With OFR2, we obtain for the Au-In compound AuIn2 in Pnma a density of states N(E) averaged over approximately E_F ± 0.4 eV of 0.398 states/eV per atom.